formula  symmetry  method  result
RuAl2  Pnma  r²SCAN  volume of the conventional unit cell (Z = 4) 166.2 Å³
InPt2Sm  P6_3/mmc  GGA-PBE  volume of the conventional unit cell (Z = 2) 169.7 Å³